PET-MAD-S 1.6 (machine-learned potential) gives Pb2CdS2Se (I4/mmm) a lowest optical phonon frequency at Γ (imaginary shown as negative) of 32.40 cm⁻¹.

PBEsol predicts that V2Mn (I4/mmm) (-1% isotropic strain within the (110) plane) has a lowest optical phonon frequency at Γ (imaginary shown as negative) of 227.3 cm⁻¹.

HSE06 gives LiFeF6 (R-3) a lowest optical phonon frequency at Γ (imaginary shown as negative) of 72.71 cm⁻¹.

SevenNet-0 (machine-learned potential) predicts that Ti4CuAg (Cmmm) has a lowest optical phonon frequency at Γ (imaginary shown as negative) of 112.9 cm⁻¹.

MACE-MPA-0 (machine-learned potential) predicts that cubic V3Si (under uniaxial strain of +1.6% in the [111] direction, other dimensions fixed) has a lowest optical phonon frequency at Γ (imaginary shown as negative) of 104.0 cm⁻¹.

PBEsol gives InHfSb (P4/nmm) a lowest optical phonon frequency at Γ (imaginary shown as negative) of 57.48 cm⁻¹.

HSE06+D3(BJ) gives Mg6TeS5 (Cm) a lowest optical phonon frequency at Γ (imaginary shown as negative) of 88.79 cm⁻¹.

r2SCAN+D3(BJ) gives Sc4Se3SCl4 (Fmm2) (+2% biaxial strain in the (001) plane) a lowest optical phonon frequency at Γ (imaginary shown as negative) of 83.55 cm⁻¹.

PET-OMat-S (machine-learned potential) gives KAg3ZrSe4 (P-43m) (uniaxial strain ∥ [110]: -0.8%) a lowest optical phonon frequency at Γ (imaginary shown as negative) of 38.01 cm⁻¹.

HSE06 predicts that Cd2Si (Fm-3m) has a lowest optical phonon frequency at Γ (imaginary shown as negative) of 104.5 cm⁻¹.

LDA gives Li2LaAlO4 (I-42m) a lowest optical phonon frequency at Γ (imaginary shown as negative) of 194.4 cm⁻¹, an average high-frequency dielectric constant of 3.819, a directionally averaged long-wavelength refractive index of 1.954 and a birefringence n∥ − n⊥ relative to the optic axis of 0.049.

rVV10 predicts that I2Br (C2) (+1% uniaxial strain along [010]) has a lowest optical phonon frequency at Γ (imaginary shown as negative) of 26.37 cm⁻¹.

PBEsol predicts that Ca2RhSi (Amm2) has a lowest optical phonon frequency at Γ (imaginary shown as negative) of 95.88 cm⁻¹, an electron-phonon coupling parameter of 0.374 and an electronic mean free path ℓ at room temperature of 6.040 nm.

PBEsol gives Au3Sn6BiSb2 (C2/m) (uniaxial strain ∥ [001]: +0.75%) a lowest optical phonon frequency at Γ (imaginary shown as negative) of 32.82 cm⁻¹.

PBEsol gives Mg2Si2P3As (C2) a lowest optical phonon frequency at Γ (imaginary shown as negative) of 98.63 cm⁻¹.

PET-OMat-S (machine-learned potential) predicts that Mg3PbSe4 (Pmmm) has a lowest optical phonon frequency at Γ (imaginary shown as negative) of 32.16 cm⁻¹.